TaRuP in Pnma by PBEsol => density of states N(E) averaged over approximately EF ± 0.4 eV 0.348 states/eV per atom
ordered Ba0.5Ca1.5Au in C2/m by r2SCAN => nearest-neighbour Ca–Au distance 2.93 Å, nearest-neighbour Ba–Au distance 3.34 Å
Y4IrAg3 in P4/mmm by r2SCAN => volume-normalized absorption cross section of a small nanosphere in water (400–700 nm) 29 μm²/μm³, volume-normalized absorption cross section of a small nanosphere in water (700–1350 nm) 8.6 μm²/μm³
ScPd2Cu in P4/mmm, cadmium atom occupying a palladium lattice site, 1 of 16 replaced by r2SCAN+D3(BJ)-ATM => density of states N(E) averaged over approximately EF ± 0.4 eV 0.469 states/eV per atom